Calculated properties

formula, symmetry, system, theory, result
K3NaZnP14, P1, -, r2SCAN meta-GGA, average volume per atom 26.9 Å3/atom
In3Ir2Y3, P-62m, -, PBEsol + spin-orbit coupling, Tc using a Morel–Anderson pseudopotential μ* of 0.10 1.9 K; Tc using a Morel–Anderson pseudopotential μ* of 0.16 0.72 K
chalcopyrite GaAgS2, I-42d, -, r2SCAN + spin-orbit coupling, "relaxation-time-normalized electrical conductivity of the undoped crystal parallel to the a axis at 900 K 0.00048 ×10¹⁸ per Ω m s; σc/τ (undoped, 900 K) 0.00051 ×10¹⁸ per Ω m s"
CuGaS2(110) [I-42d] covered by LiBr(110) [Fm-3m], -, -, r2SCAN+rVV10 with HSE06 band edges, valence-band offset (LiBr minus CuGaS2) -2.14 eV; conduction-band offset (LiBr minus CuGaS2) 1.81 eV
MnSrPF, P4/nmm, -, r2SCAN shifted to the HSE06 gap, refractive index for 589 nm light polarised normal to the c axis 3.38; refractive index along the c axis at 589 nm 2.53
Sr2AsBr, R-3m, +3.6% biaxial strain in the (0001) plane, TPSS, average volume per atom 35.1 Å3/atom
ferroelectric perovskite TiCdO3, Pna21, -, r2SCANh, net magnetization 0.00 Bohr magnetons per atom
BiAuCaSr, F-43m, -, r2SCAN+rVV10, formation energy -0.93 eV atom⁻¹